Simulation summary

Within rVV10, VZrSe₂Te₂ [No. 156] is found to have a formation energy of -0.73 eV per atom.